We ran DFT (r2SCAN) on Y2ZnAl (space group P4/mmm) and found that its formation energy is -0.4 eV per atom. We ran DFT (r2SCAN) on Sc4MgPdGa2 (space group R-3m) and found that its width of hyperbolic range is 0.00 eV and its mean interband ε2 from 800 to 2500 nm is 30.